First-principles data

Within r2SCAN, Y2Pt6Ge [C2/m] is found to have an interband ε2 (0.5 eV) of 65, an interband ε2 (0.75 eV) of 39, an interband ε2 (1 eV) of 30, an interband ε2 (1.25 eV) of 31, an interband ε2 (1.5 eV) of 32 and an interband ε2 (2 eV) of 22.
YNi3 [R-3m] was studied in r2SCAN, where its rms displacement at 298 K (Y, c) equals 0.080 Å, its rms displacement at 298 K (Y, perpendicular to c) equals 0.081 Å, its rms displacement at 298 K (Ni, c) equals 0.075 Å and its rms displacement at 298 K (Ni, perpendicular to c) equals 0.080 Å.
Within r2SCAN+rVV10, CsPO$_{2}$S [P$\bar{1}$, no. 2] is found to have a rms displacement along one axis at 298 K (Cs) of 0.174 Å, a rms displacement along one axis at 298 K (P) of 0.137 Å, a rms displacement along one axis at 298 K (O) of 0.163 Å and a rms displacement along one axis at 298 K (S) of 0.171 Å.
Within r2SCAN, NdOF [Pnma, no. 62] is found to have a bulk modulus of 130 GPa.
Within Stillinger-Weber (force field), Cd$_{2}$SSe [P$\bar{4}$m2, no. 115] is found to have a lowest optical phonon at the zone centre (negative if imaginary) of 73.72 cm⁻¹.
Within r2SCAN+rVV10, CsSrSmBr$_{6}$ [P$\bar{3}$1c, no. 163] (remark: 4f levels left out) is found to have an energy above hull of 63 meV/atom and a density of 3.74 g/cm³.
Within HSE06, CaSnTeO6 [P312] (+1% uniaxial strain along [1-100]) is found to have a mean transverse strain of -0.322 %.
Within r2SCAN shifted to the HSE06 gap + SOC, NaPbBiS$_{3}$ [P2$_{1}$/m, no. 11] is found to have a refractive index at 589 nm (at 12° from c) of 4.15, a refractive index at 589 nm (at 12° from a) of 4.29 and a refractive index at 589 nm (along b) of 4.36.